Computed values

With r2SCAN, we obtain for CuAuGa2O4 (space group P-6m2) a Cu phonon band center of 165 cm⁻¹, an Au phonon band center of 106 cm⁻¹, a Ga phonon band center of 235 cm⁻¹ and an O phonon band center of 486 cm⁻¹.

With r2SCAN, we obtain for Hf4GaSnC2 (space group P-6m2, no. 187) an EFG V_zz (C) of 0.17 ×10²¹ V/m² and a (V_xx − V_yy)/V_zz at the C site of 0.00.

Calculations on a Sn-for-As substitution in Ta4Co5As5 (space group I-4, no. 82) (8g site at (0.09, 0.21, 0.75)) with r²SCAN with HSE06 band edges (remark: further charges may be stable) yield a zero-phonon line energy E_ZPL for capture of a hole by the defect with charge -1 of 0.95 eV, a structural relaxation energy after a defect of charge -1 captures a hole of 0.25 eV, a mean energy of the phonons coupled to hole capture by a centre of charge -1 of 27 meV, a lower-bound estimate of the Huang–Rhys parameter S for hole trapping in charge state -1 of 9.2, a classical nonradiative hole-trapping barrier (defect charge -1 before capture) of 0.48 eV and a PL band maximum ħω_max for radiative capture of a VBM hole in charge state -1 of 0.70 eV.

With PET-OMAD-S (machine-learned potential), we obtain for PtCu3 (space group I4/mmm) a bulk modulus B of 192 GPa.

Calculations on PbGd2Br2 (space group P-3m1, no. 164) with r²SCAN+rVV10 yield an electron effective mass m_n* (density of states) of 1.1 m_e, a N_c at 300 K of 3e+19 cm⁻³, an energy separation to the next conduction band of the same spin of 0.75 eV, a hole effective mass of 0.93 m_e, a m*_DOS,h of 2.2 m_e and a valence-band effective DOS at 300 K of 8.1e+19 cm⁻³.

With r2SCAN, we obtain for MnNi3Cu4 (space group C2/m) a bulk modulus B of 174 GPa.

Calculations on Zr2Ni3CuAl2 (space group P3m1) with r2SCAN yield an EFG V_zz (Cu) of -1.57 ×10²¹ V/m², a (V_xx − V_yy)/V_zz at the Cu site of 0.00, a magnitude of C_Q(Cu) of 8.37 MHz and a frequency of the uppermost Cu NQR line of 4.19 MHz.

Calculations on AgCd2InS4 (space group Cm, no. 8) with GW (G0W0 from r²SCAN) yield a QP renormalization factor Z_VBM of 0.75 and a quasiparticle residue at the bottom of the conduction band of 0.80.